Simulation summary

- PCl₅ (phosphorus pentachloride) (C2/m, No. 12): DFT-HSE06 calculated minimum direct band gap 3.19 eV, calculated band gap including spin-orbit coupling 3.13 eV
- CsNaLa₂O₄ (P-6m2, No. 187): PET-OMat-S+D3(BJ) (machine-learned potential) minimum optical phonon frequency ω_min at the Γ point (imaginary modes negative) 20.64 1/cm
- Sr₂WN₃ (P-1, No. 2): DFT-r2SCAN strongest IR peak position 774 1/cm, intensity of the strongest IR band 1718 km/mol, sum of IR intensities 4358 km/mol, ωLO,max 912 1/cm
- Cu₅Si (pentacopper silicide) (C2/m, No. 12): DFT (LDA) density of states within about 0.2 eV of the Fermi energy 0.292 states/eV per atom
- orthorhombic distrontium silicide, substitutional La on the Sr site, Wyckoff 4c, x = 0.15, y = 0.25, z = 0.58, in the chemical potential limit that most favors the defect: r2SCAN with HSE06 band edges (remark: further charges may be stable) formation energy (EF = Eg/2) -0.21 eV
- MgAu₄Zn₂Sn (R-3m, No. 166): DFT-r2SCAN mean Bader basin volume V_Bader of Mg 5.5 Å3, mean Bader basin volume V_Bader of Au 23.3 Å3, mean Bader basin volume V_Bader of Zn 12.9 Å3, mean Bader basin volume V_Bader of Sn 20.1 Å3
- Zn₂SnGeAs₄ (I-4, No. 82): DFT-r2SCAN magnetic moment per atom 0.00 μ_B/atom
- TaV₂Al₄ (I4/mmm, No. 139): DFT-r2SCAN (remark: metallic, and in good metals electrons carry most of the heat) Pugh's ratio B/G 1.36, longitudinal sound velocity vL 6.70 km s⁻¹, shear wave velocity 4.08 km s⁻¹, vm 4.51 km s⁻¹, T_Debye 542 K, minimum lattice thermal conductivity κ_min 1.3 W/(m·K)
- NbMoSi₂C₄ (P3m1, No. 156), at a pressure of 4 GPa: PBEsol+SOC density of states within about 0.2 eV of the Fermi energy 0.468 states/eV per atom
- Mg₂Si₂As₃P (C2, No. 5): r2SCAN with spin–orbit coupling split-off energy Δso 0.23 eV, energy separation of the spin-split valence bands 4 meV, linear spin-splitting coefficient for holes 0.16 eV Å, spin-orbit-induced spin splitting in the conduction band 0.00 meV
- NiAl₃ (nickel trialuminide) (P4₂/n, No. 86): DFT-r2SCAN mean Bader basin volume V_Bader of Ni 27.5 Å3, mean Bader basin volume V_Bader of Al 9.7 Å3
- Ba5Ga2Al3Sn (P-6m2): DFT-r2SCAN atomic volume 31.6 A^3/atom